First-principles data

CsKSiTe4Zn (#23) | DFT-HSE06 | unit-cell volume (16 atoms): 567.3 Å³ | volume per atom: 35.46 Å³
CdHg2Se3 (P3m1) | Stillinger-Weber (force field) | unit-cell volume (6 atoms): 167.9 Å³
Ba2O6TiZr (#225) | rigid-ion Morse (force field) | unit-cell volume: 548.4 Å³ | number of atoms in the cell: 40
lithium nickel phosphate (#62) | DFT-r2SCAN | unit-cell volume: 273.0 Å³ | number of formula units Z: 4
BiCd2KNaSb (#8) | DFT-PBEsol | unit-cell volume: 358.1 Å³ | number of atoms in the cell: 12
SrHN (Pnma) | DFT-r2SCAN | unit-cell volume: 166.4 Å³ | number of formula units Z: 4
Br5H4In4N (#81) | r2SCAN+rVV10 | unit-cell volume (14 atoms): 312.3 Å³
Ba3Ca (Fm-3m) | DFT-PBE | unit-cell volume: 916.8 Å³ | number of formula units Z: 4
LaLuS2 (#160) | AM05 | unit-cell volume (hexagonal axes, 12 atoms): 262.2 Å³ | volume per atom: 21.85 Å³
AlGa2InSe3Te (#8) | HSE06+D3(BJ) | unit-cell volume (16 atoms): 418.7 Å³
ClSe3Tl (#160) | DFT (LDA) | unit-cell volume (hexagonal axes): 422.7 Å³ | number of formula units Z: 3
AgCa4Pd4Zn (#12) | DFT-PBEsol | unit-cell volume: 418.9 Å³ | number of formula units Z: 2
B4CeW4 (#86) | DFT-PBE | unit-cell volume (Z = 2): 248.0 Å³
BiEu2Sb2 (#71) | MACE-MPA-0 (machine-learned potential) | unit-cell volume: 320.4 Å³ | number of formula units Z: 2
thallium thiogallate (#156) | r2SCAN+D3(BJ) | unit-cell volume: 192.6 Å³ | number of formula units Z: 2
B4Mn2Nb (#71) | DFT-r2SCAN | unit-cell volume (14 atoms): 124.0 Å³ | volume per atom: 8.860 Å³
S8Sn3Ti (#6) | rev-vdW-DF2 | unit-cell volume: 266.3 Å³ | number of atoms in the cell: 12 | volume per atom: 22.19 Å³
ThCoSi (P4/nmm) | DFT-r2SCAN | unit-cell volume: 114.4 Å³ | number of atoms in the cell: 6
Sr2Cu2OSeF2 (P4mm) | DFT-PBEsol | unit-cell volume: 123.9 Å³ | number of formula units Z: 1
AuCuIn2S4 (#82) | BEEF-vdW | unit-cell volume (Z = 2): 381.3 Å³ | volume per atom: 23.83 Å³
Ba2O6SnTi (#123) | DFT-PBEsol | unit-cell volume: 133.8 Å³ | number of atoms in the cell: 10
AlNi2Y (#194) | rev-vdW-DF2 | unit-cell volume (Z = 2): 130.8 Å³ | volume per atom: 16.36 Å³
Ag4Ba3 (#12) | DFT-r2SCAN | unit-cell volume (Z = 4): 942.8 Å³
B3NiPt2 (#12) | DFT-PBEsol | unit-cell volume (24 atoms): 251.3 Å³
β-quartz silicon(IV) oxide | DFT-r2SCAN | unit-cell volume (9 atoms): 123.0 Å³
AsIn4Sb3 (#215) | DFT-PBE | unit-cell volume: 277.6 Å³ | number of formula units Z: 1
IrRhSiZn (#216) | DFT-PBEsol | unit-cell volume (Z = 4): 205.9 Å³
Co8Pt (#139) | DFT-r2SCAN | unit-cell volume: 205.7 Å³ | number of atoms in the cell: 18
Br6MgPuRb (#163) | r2SCAN+rVV10 | unit-cell volume: 651.1 Å³ | number of formula units Z: 2
ClI (P21/c) | r2SCAN+D3(BJ) | unit-cell volume: 312.2 Å³ | number of formula units Z: 4
Al2In3SbTe6 (#12) | PET-MAD-S 1.6 (machine-learned potential) | unit-cell volume: 716.1 Å³ | number of formula units Z: 2
Pt2AsTe3 (C2/m) | DFT-r2SCAN | unit-cell volume (Z = 4): 584.4 Å³